Computed values

CHGNet 0.3.0 (machine-learned potential) run on rhombohedral InAlN₂ (space group R3m, No. 160) finished: cell volume (hexagonal axes) = 159.4 Å³, number of formula units Z = 3
HSE06 run on trigonal SnGe₇Si₄ (space group P3m1, No. 156) finished: cell volume = 273.8 Å³, number of formula units Z = 1, volume per atom = 22.81 Å³
r2SCAN run on Ti₂GeC MAX phase finished: cell volume (8 atoms) = 106.3 Å³
PBEsol run on hexagonal Al₂AuAgO₄ (space group P-6m2, No. 187) finished: cell volume = 88.10 Å³, number of formula units Z = 1
r2SCAN run on orthorhombic HgRbCsCl₄ (space group Ama2, No. 40) finished: cell volume = 1010 Å³, number of formula units Z = 4
r2SCAN run on tetragonal GaInCu₂S₄ (space group I-42m, No. 121) finished: cell volume = 317.3 Å³, number of formula units Z = 2
r2SCAN run on BiGeTe2 (space group R-3m) finished: cell volume (hexagonal axes) = 356.7 Å³, number of formula units Z = 3
HISS run on hexagonal Sn₈Ru (space group P-62m, No. 189) finished: cell volume = 224.9 Å³, number of atoms in the cell = 9, volume per atom = 24.99 Å³
PBEsol run on rhombohedral YInTe₂ (space group R3m, No. 160) finished: cell volume (hexagonal axes) = 388.7 Å³, number of formula units Z = 3, volume per atom = 32.39 Å³
r2SCAN run on rhombohedral GaPtO₂ (space group R-3m, No. 166) finished: cell volume (hexagonal axes, 12 atoms) = 134.4 Å³, volume per atom = 11.20 Å³
MACE-MPA-0 (machine-learned potential) run on La2InTe (space group Imma) finished: cell volume (Z = 8) = 1125 Å³, volume per atom = 35.15 Å³
r2SCAN run on monoclinic Nb₂Te₄O₁₃ (space group Pc, No. 7) finished: cell volume (Z = 2) = 568.9 Å³, volume per atom = 14.97 Å³
PET-MAD-S 1.6 (machine-learned potential) run on orthorhombic In₃PAsSb (space group Imm2, No. 44) finished: cell volume (Z = 2) = 354.0 Å³
MACE-MPA-0 (machine-learned potential) run on SrSnO3 (space group P63/mmc) finished: cell volume = 157.0 Å³, number of atoms in the cell = 10
r²SCAN+rVV10 run on cinnabar-type HgSe finished: cell volume (Z = 3) = 156.7 Å³
SevenNet-l3i5 (machine-learned potential) run on tetragonal Sn₂HfMg₃O₉ (space group P4/mmm, No. 123) finished: cell volume = 197.8 Å³, number of formula units Z = 1, volume per atom = 13.19 Å³
sX-LDA run on trigonal Bi₄Sb₂S₃ (space group P-3m1, No. 164) finished: cell volume (Z = 1) = 247.7 Å³
r2SCAN run on monoclinic RhBiLi₄O₆ (space group C2, No. 5) finished: cell volume = 239.3 Å³, number of atoms in the cell = 24
WC run on Sn2GeSiO8 (space group P-1) finished: cell volume = 126.2 Å³, number of atoms in the cell = 12
r2SCAN run on tetragonal Al₂Pd₅Ce (space group I4/mmm, No. 139) finished: cell volume = 259.5 Å³, number of formula units Z = 2
PBEsol run on Rb2KTeF (space group P4/mmm) finished: cell volume = 156.9 Å³, number of formula units Z = 1, volume per atom = 31.37 Å³
r2SCAN run on tetragonal PdCo₄S₅ (space group I-4, No. 82) finished: cell volume = 353.2 Å³, number of formula units Z = 2
LDA run on trigonal InCu₂ScO₄ (space group P-3m1, No. 164) finished: cell volume (Z = 1) = 101.9 Å³
r²SCAN+D4 run on RhTe3 (space group Pmma) finished: cell volume = 219.3 Å³, number of atoms in the cell = 8, volume per atom = 27.41 Å³